{"formula": "FeSb2 (iron diantimonide)", "sg": "Pnnm", "xc": "PBEsol", "volume of the conventional unit cell (Z = 2) [Å³]": 115.8, "volume per atom [Å³]": 19.29}
{"formula": "CuBC4N4 (copper(I) tetracyanoborate)", "sg": "P-43m", "xc": "r2SCAN", "unit cell volume [Å³]": 156.2, "number of atoms in the cell": 10}
{"formula": "Cd3ZnSe4", "sg": "Cm", "xc": "PBEsol", "cell volume V [Å³]": 425.6, "number of formula units Z": 2}
{"formula": "InMnGaH6", "sg": "P312", "xc": "MS2", "cell volume [Å³]": 93.36, "number of formula units Z": 1}
{"formula": "L10 VIr", "xc": "r2SCAN", "conventional cell volume [Å³]": 27.40, "number of formula units Z": 1}
{"formula": "Cu2AlBSe4", "sg": "Pc", "xc": "r2SCAN", "volume of the unit cell [Å³]": 307.5, "number of formula units Z": 2, "volume per atom [Å³]": 19.22}
{"formula": "MnNi3Ge2", "sg": "P21/m", "xc": "r2SCAN", "volume of the unit cell (Z = 2) [Å³]": 150.7}
{"formula": "CrCo3Ni", "sg": "P-1", "xc": "r2SCAN", "unit cell volume [Å³]": 110.2, "number of formula units Z": 2}
{"formula": "Sr8Sb4SeS", "sg": "I-4", "xc": "r2SCAN+rVV10", "unit cell volume [Å³]": 928.5, "number of formula units Z": 2}
{"formula": "Cd4SeTe3", "sg": "Cm", "xc": "r2SCAN", "unit cell volume (16 atoms) [Å³]": 537.8}
{"formula": "NaLiSO", "sg": "P3m1", "xc": "LAK", "unit-cell volume [Å³]": 130.2, "number of formula units Z": 2}
{"formula": "Sr2Ag4TeS3", "sg": "Amm2", "xc": "PBEsol", "remark": "doubtful: it relaxed to a cell whose proportions differ from the given one's by over 8%", "conventional cell volume [Å³]": 441.3, "number of formula units Z": 2}
{"formula": "Cu2InAlS4", "sg": "P-3m1", "xc": "SevenNet-l3i5 (machine-learned potential)", "unit cell volume (8 atoms) [Å³]": 169.0}
{"formula": "Gd2Ir3Ge5", "sg": "Ibam", "xc": "r2SCAN", "cell volume [Å³]": 723.2, "number of formula units Z": 4}
{"formula": "RbInBr2", "sg": "C2/c", "xc": "r2SCAN", "volume of the unit cell (Z = 4) [Å³]": 616.5, "volume per atom [Å³]": 38.53}
{"formula": "MgHgZn2Te4", "sg": "P-4m2", "xc": "PBE+D3", "conventional cell volume (8 atoms) [Å³]": 257.1}
{"formula": "A15 niobium-germanium", "xc": "r2SCAN", "volume of the unit cell (Z = 2) [Å³]": 136.3}
{"formula": "Ga2AlSb3", "sg": "P3m1", "xc": "r2SCAN", "cell volume [Å³]": 174.5, "number of atoms in the cell": 6}
{"formula": "CoNiGeSi", "sg": "Pmc21", "xc": "LDA", "cell volume V (8 atoms) [Å³]": 95.98}
{"formula": "Li4CdP2", "sg": "P3m1", "xc": "r2SCAN+rVV10", "cell volume [Å³]": 117.2, "number of atoms in the cell": 7}
{"formula": "Zn4TeSeCl4", "sg": "C2/m", "xc": "HSE06+D3(BJ)", "remark": "doubtful: it relaxed to a cell whose proportions differ from the given one's by over 8%", "conventional cell volume (20 atoms) [Å³]": 418.4, "volume per atom [Å³]": 20.92}
{"formula": "WV2SnS8", "sg": "P2/m", "xc": "BEEF-vdW", "remark": "doubtful: it relaxed to a cell whose proportions differ from the given one's by over 8%", "unit-cell volume [Å³]": 253.7, "number of formula units Z": 1}
{"formula": "NaH4WNS4", "sg": "I-4", "xc": "r2SCAN+rVV10", "volume of the unit cell [Å³]": 403.1, "number of atoms in the cell": 22}
{"formula": "ZrTiMoN3", "sg": "P3m1", "xc": "PBEsol", "unit cell volume [Å³]": 61.57, "number of atoms in the cell": 6}
{"formula": "Cu3Ge (copper germanide)", "sg": "P63/mmc", "xc": "r2SCAN", "cell volume (Z = 2) [Å³]": 99.19}
{"formula": "Na4Mg3Sb2O10", "sg": "P1", "xc": "r2SCAN", "unit cell volume (Z = 1) [Å³]": 221.2, "volume per atom [Å³]": 11.64}
{"formula": "BaSbO3", "sg": "P-1", "xc": "r2SCAN", "cell volume (Z = 2) [Å³]": 152.6}
{"formula": "K2PbHfO4", "sg": "P-3m1", "xc": "PBEsol", "cell volume (8 atoms) [Å³]": 147.6}
{"formula": "MgHg3S4", "sg": "R3m", "xc": "BLYP+D3(BJ)", "unit cell volume (hexagonal axes, 24 atoms) [Å³]": 617.9, "volume per atom [Å³]": 25.75}
{"formula": "NaLi2LaBi2", "sg": "P-3m1", "xc": "r2SCAN", "volume of the conventional unit cell (Z = 1) [Å³]": 156.2}
{"formula": "HfZr2GeO8", "sg": "Cm", "xc": "vdW-DF2", "unit cell volume (Z = 2) [Å³]": 345.8}
{"formula": "GeBiSbS4", "sg": "R3m", "xc": "LDA", "unit cell volume (hexagonal axes, 21 atoms) [Å³]": 464.8, "volume per atom [Å³]": 22.14}